First-principles data

IrBa₆O₂ in C2/c by r²SCAN+rVV10 -> conventional cell volume 1534 Å³, number of atoms in the cell 36, volume per atom 42.60 Å³
Ni₆TaZr₅ in Amm2 by r2SCAN meta-GGA -> conventional cell volume 388.3 Å³, number of atoms in the cell 24, volume per atom 16.18 Å³
SeO2 in P41212 by r2SCAN meta-GGA -> conventional cell volume (12 atoms) 176.7 Å³
Sc₂YSi₄ in Cmcm by r2SCAN meta-GGA -> conventional cell volume (Z = 4) 514.4 Å³, volume per atom 18.37 Å³
AlInSc₂N₄ in P2/m by DFT (PBEsol) -> conventional cell volume 87.05 Å³, number of atoms in the cell 8
O3-type CoNaO₂ by PET-OMAD-S (machine-learned potential) -> conventional cell volume (hexagonal axes) 111.6 Å³, number of atoms in the cell 12
Sc₄GeTeSe₂ in P2/m by r2SCAN meta-GGA -> conventional cell volume (8 atoms) 175.2 Å³
Sr5N2Se2 in C2/m by MACE-MPA-0 (machine-learned potential) -> conventional cell volume 489.9 Å³, number of formula units Z 2
Hg₂Ru₃Ta₂ in I4/mmm by r2SCAN meta-GGA -> conventional cell volume 242.5 Å³, number of atoms in the cell 14
Fe₂GeS₂Se in Pc by DFT (PBEsol) -> conventional cell volume 170.5 Å³, number of formula units Z 2
GaIn₂Sb₃ in P3m1 by PET-MAD-S 1.6 (machine-learned potential) -> conventional cell volume (Z = 1) 198.0 Å³, volume per atom 33.01 Å³
AlPd₈Fe₂ in C2/m by EAM (force field) -> conventional cell volume 315.5 Å³, number of formula units Z 2
HfSnSi₂O₈ in Cm by MACE-MPA-0 (machine-learned potential) -> conventional cell volume 496.4 Å³, number of formula units Z 4
W₂TlCl₇ in P4₂/mmc by r²SCAN+U+rVV10 -> conventional cell volume 483.6 Å³, number of formula units Z 2, volume per atom 24.18 Å³
Al₂Ga₃PSb₄ in R3m by DFT (PBEsol) -> conventional cell volume (hexagonal axes) 814.7 Å³, number of formula units Z 3
CrSc₃N₄ in P2/c by r2SCAN meta-GGA -> conventional cell volume 172.2 Å³, number of formula units Z 2
ordered Ge₀.₅Si₀.₅O₂ in P2₁/c by MACE-MPA-0 (machine-learned potential) -> conventional cell volume 106.4 Å³, number of atoms in the cell 12
LuC₃O₆H₃ in R3m by SevenNet-0 (machine-learned potential) -> conventional cell volume (hexagonal axes, 39 atoms) 361.0 Å³
half-Heusler PdMnSb by DFT (PBE) -> conventional cell volume (12 atoms) 243.9 Å³
CaSrBa₂Te₄ in P2/m by SCAN -> conventional cell volume (8 atoms) 314.5 Å³
Bi₂NiV₆ in P6̄2m by HSE06 hybrid DFT -> conventional cell volume 141.1 Å³, number of formula units Z 1, volume per atom 15.68 Å³
VCuBr₄ in Cmcm by r²SCAN+rVV10 -> conventional cell volume 584.2 Å³, number of formula units Z 4
Ga₃In₂N₅ in R3m by PET-OMAD-S (machine-learned potential) -> conventional cell volume (hexagonal axes) 390.1 Å³, number of formula units Z 3
NbScO₄ in Pnc2 by SevenNet-0 (machine-learned potential) -> conventional cell volume (Z = 2) 145.7 Å³, volume per atom 12.14 Å³